Computed values

Crystal	Space group	Functional	Plasma frequency [eV]	Rms Fermi velocity [×10⁵ m/s]	Resistivity times mean free path [×10⁻¹⁶ Ω m²]	Lowest plasma frequency [eV]	Highest plasma frequency [eV]	Resistivity times mean free path along best axis [×10⁻¹⁶ Ω m²]
La$_6$CuSn$_2$	P$\bar{6}$2m	r²SCAN	2.17	2.83	31.4	1.81	2.76	20.3
La$_8$CoRh$_2$Pt	P2/m	r²SCAN	2.31	2.94	29.6	1.94	2.82	21.1
La$_5$Ga$_4$	C2/m	r²SCAN	1.99	2.38	32.6	1.58	2.18	28.0
Dy$_5$Tl$_3$	I4/mcm	r²SCAN	1.27	1.93	65.5	1.19	1.42	53.3
CuAg$_5$Zn$_2$	Amm2	r²SCAN	7.78	11.8	10.3	7.22	8.79	8.36
La$_6$Rh$_3$Cu	P2$_1$/m	r²SCAN	1.65	2.38	47.0	1.54	1.82	41.9
CaRh$_3$ZnGa	P$\bar{6}$m2	r²SCAN	4.43	5.23	14.3	3.45	5.92	9.29
La2PdPt3Ge4	P-4m2	r²SCAN	4.29	5.29	14.8	2.07	5.05	10.8